r²SCAN+U gives YScVO4 (space group Pnma) a volume of 11.5 Å^3/atom.

LDA predicts that α-TiCl₃ has a net magnetic moment μ of 0.25 μB/atom.

PBEsol gives monoclinic HgZnMgO₃ (space group P2/m) (+2% uniaxial strain along [001]) (remark: doubtful) a mean clamped-ion dielectric constant of 6.293 and a zero-frequency electronic refractive index (directional average) of 2.509.

r²SCAN+rVV10 predicts that monoclinic C₁₄H₁₃N₃O₃S (space group P2₁) has a ΔE(VB1–VB2) of 0.03 eV.

PBEsol gives tetragonal InAu₂Ti₃ (space group P4/mmm) (at 16 GPa) (remark: doubtful) a net magnetic moment μ of 0.00 μB/atom.

r²SCAN+U gives MgFeTiO4 (space group P41) an average net Bader charge per Mg atom of 1.75 e, an average net Bader charge per Fe atom of 1.46 e, an average net Bader charge per Ti atom of 2.37 e and an average net Bader charge per O atom of -1.40 e.

PBEsol+DMFT predicts that tetragonal Ni₄Pt₄Fe (space group I4/mmm) has a maximum long-time d-shell magnetic moment in the paramagnetic phase of 2.782 μ_B and a largest instantaneous d-shell magnetic moment of 2.957 μ_B.

r²SCAN predicts that tetragonal RuLaGe (space group I4/mmm) has a volume of 22.4 Å^3/atom.

r²SCAN predicts that orthorhombic Be₂Ta₃Si (space group Fddd) has a crystallographic density D_x of 11.96 g/cm³, an E_compound − E_competing phases of -11 meV atom⁻¹, an energy of cohesion of 6.53 eV atom⁻¹ and a N(E_F) of 0.33 per eV per atom.

HISS+SOC gives tetragonal ZnCoBa₂N (space group P4/mmm) a volume of 23.5 Å^3/atom.

r²SCAN+D3(BJ) gives monoclinic CdN₆ (space group P2₁/c) an average electron effective mass of 4.06 m0.

r²SCAN predicts that orthorhombic CuRh₂Ti₃ (space group Cmmm) has a C44 of 69.3 GPa, a C55 of 73.6 GPa and a C66 of 21.8 GPa.